Simulation summary

Formula	Symmetry	Method	Result
monoclinic Pd5Pt7	C2/m, #12	r2SCAN	enthalpy of formation 0.00 eV per atom
tetragonal IrIn2Ga	I41/amd, #141	r2SCAN	splitting of the top two valence bands 0.00 eV